Computed values

RbZn2InCl6 (C2/c, monoclinic) | r2SCAN+rVV10 | dNN(Zn–Cl) 2.24 angstrom | dNN(In–Cl) 2.89 angstrom | dNN(Rb–Cl) 3.25 angstrom
Ti2Nb4Al3C3 (C2/c, monoclinic) | DFT (r2SCAN) | dNN(Ti–C) 2.13 angstrom | dNN(Nb–C) 2.16 angstrom | dNN(Ti–Al) 2.86 angstrom